Sr2ZnIn in P4/mmm; DFT-r2SCAN; formation energy -0.35 eV atom⁻¹